Simulation summary

compound  space group  system  theory  remark  result
K10Po4Se  I4/m  -  r²SCAN+rVV10  -  calculated band-gap energy 2.01 eV
Ge2SiSe4  P2_1/c  -  r²SCAN+rVV10  without LO-TO splitting  highest Γ-point phonon frequency 444 1/cm
InGa4Sb5  R3m  biaxially strained by -1.2% in the (0001) plane  PBE0  -  calculated minimum direct band gap 1.063 eV; E_strained − E_unstrained 3.320 meV atom⁻¹; average in-plane normal stress (+ tensile, − compressive) -1.504 GPa
Mg3MoP4  Pmn2_1  +1% [100] uniaxial strain, lateral dimensions fixed  PBEsol  -  frequency of the lowest Γ-point optical mode (negative values denote imaginary frequencies) 49.30 1/cm
BaPb5ZrO8  Immm  -  PBEsol  -  E_form -1.72 eV/atom
Hf4NiCu  P4/mmm  -  HSE06  -  bulk modulus B 126 GPa
C34H28O16  P-1  -  r²SCAN+rVV10  -  energy above the convex hull 240 meV atom⁻¹; cohesive energy 5.17 eV/atom; ρ_calc 1.60 g/cm3
CuAu-ordered Ga2SbAs  -  Pm_{Ga}, defect formation energy minimized over growth conditions  r²SCAN+rVV10 with HSE06 band edges  -  charge-state +2 formation energy (EF at the VB maximum) 3.34 eV; charge-state +1 formation energy (EF at the VB maximum) 2.71 eV; charge-state 0 formation energy (EF at the VB maximum) 2.37 eV; charge-state -1 formation energy (EF at the VB maximum) 3.67 eV
Ca3Ni3In  Cmcm  -  r²SCAN  -  mean atoms-in-molecules (AIM) basin volume for Ca 15.1 Å^3; mean atoms-in-molecules (AIM) basin volume for Ni 24.6 Å^3; mean atoms-in-molecules (AIM) basin volume for In 28.4 Å^3
MgZnS2  P3m1  -  r²SCAN  -  Fröhlich polaron constant α of conduction electrons 0.724; electron polaron stabilization energy 34 meV; electron polaron effective mass 0.26 m_e; Frohlich coupling strength for holes 1.59; hole polaron binding energy 75 meV; polaron-renormalized hole effective mass 1.8 m_e
Ag2Ga2Se3S  C2  V_{S}  r²SCAN with HSE06 band edges  -  no-phonon line energy for hole trapping by the defect in charge state -1 1.44 eV; relaxation energy for hole capture in charge state -1 0.23 eV; average phonon energy for hole capture in charge state -1 18 meV; Huang–Rhys factor (lower bound) for hole capture in the -1 charge state 12.7; classical nonradiative hole-trapping barrier (defect charge -1 before capture) 1.56 eV; peak photon energy emitted if hole capture by the -1 charge state is radiative 1.21 eV
Mg6Zn2Al  Immm  -  r²SCAN  -  imaginary dielectric function ε2 (interband only) at 0.5 eV 141; imaginary dielectric function ε2 (interband only) at 0.75 eV 99; imaginary dielectric function ε2 (interband only) at 1 eV 73; imaginary dielectric function ε2 (interband only) at 1.25 eV 52; imaginary dielectric function ε2 (interband only) at 1.5 eV 41; imaginary dielectric function ε2 (interband only) at 2 eV 18
BaBi5  Immm  -  r²SCAN+rVV10  -  E_form -0.35 eV/atom
Y3FeIn3Ge2  P-62m  -  r²SCAN  -  density of states at the Fermi level 0.32 per eV per atom
Rb2KAmCl6  R-3m  -  r²SCAN+rVV10  -  saturation magnetization 0.19 T
Ir3Co4  Immm  at 6 GPa  PBEsol+DMFT  -  maximum long-time d-shell magnetic moment in the paramagnetic phase 0.435 μ_B; instantaneous d-shell moment (maximum over sites) 1.544 μ_B; m*/m_band 1.561
BeMn3O4  I-42m  -  HSE06  -  total magnetic moment per atom 0.00 μ_B/atom
CaPtO3 (110)/GdAlO3 (100) stack  -  -  r²SCAN+rVV10  -  separation work 3.88 J/m^2; minimum interfacial distance 1.98 Å; interfacial dipole energy -0.64 eV
TaPd2 on N-terminated diamond(110)  -  -  r²SCAN  -  interfacial energy γ 5.67 J/m^2
TiV2Fe3  P4/mmm  -  r²SCAN  -  density of states at the Fermi level 0.71 per eV per atom
Cu2HgSnTe3Se  Cm  -  HSE06 with spin–orbit coupling  -  intrinsic thermopower along the third most conductive direction at 300 K -170 μV/K; intrinsic thermopower along the third most conductive direction at 600 K -130 μV/K; intrinsic thermopower along the third most conductive direction at 900 K -105 μV/K
Ba9La3Mg5Nb7O36  Pmm2  -  r²SCAN shifted to the HSE06 gap  -  refractive index along the a axis at 589 nm 2.18; index of refraction along b at a wavelength of 589 nm 2.14; c-axis refractive index at 589 nm 2.16
Ba4Ag6F19  I23  -  HSE06  -  calculated single-spin-channel band gap 5.72 eV
Ba2CuAsO  P2_1/m  absolute temperature 300 K  r²SCAN+rVV10  -  size of cubic forces relative to harmonic forces in per cent for classical thermal motion 22; four-phonon share of heat-carrying phonon scattering in per cent 7; wave-like tunneling share of κL in percent 6